First-principles data

At the r²SCAN+D3(BJ) level, thortveitite-type yttrium disilicate shows a conventional cell volume of 284.5 Å³ and a number of atoms in the cell of 22.
According to r²SCAN+D3(BJ), xenon dichloride [I4/mmm, tetragonal] has a unit cell volume (6 atoms) of 260.7 Å³.
At the DFT-r2SCAN level, NiSbTe [Pmn21, orthorhombic] shows a unit cell volume of 132.1 Å³, a number of atoms in the cell of 6 and a volume per atom of 22.02 Å³.
At the DFT-r2SCAN level, MgRh3Ga2 [P-3m1, trigonal] shows a unit-cell volume of 82.38 Å³ and a number of formula units Z of 1.
At the MACE-MPA-0 (machine-learned potential) level, zinc oxide [F-43m, cubic] shows a unit cell volume of 99.40 Å³, a number of formula units Z of 4 and a volume per atom of 12.43 Å³.
According to r²SCAN+rVV10, Ag3SbTe3 [Cc, monoclinic] has a conventional cell volume (Z = 4) of 793.5 Å³.
According to DFT-PBEsol, lead hafnate [P4mm, tetragonal] has a unit cell volume of 70.05 Å³ and a number of atoms in the cell of 5.
According to r²SCAN+rVV10, 4H-gallium selenide has a unit-cell volume (Z = 8) of 392.8 Å³.
At the DFT (LDA) level, fcc molybdenum shows a cell volume V of 60.91 Å³ and a number of atoms in the cell of 4.
According to r²SCAN+rVV10, CdGe6Te7 [R3m, rhombohedral] has a cell volume (hexagonal axes) of 1172 Å³ and a number of formula units Z of 3.
According to DFT-HSE06, FrK2Au3Bi2 [R-3m] has a unit cell volume (hexagonal axes, Z = 3) of 833.0 Å³ and a volume per atom of 34.71 Å³.
At the DFT-PBEsol level, Mo6NiTe8 [R-3] shows a conventional cell volume (hexagonal axes) of 1015 Å³ and a number of formula units Z of 3.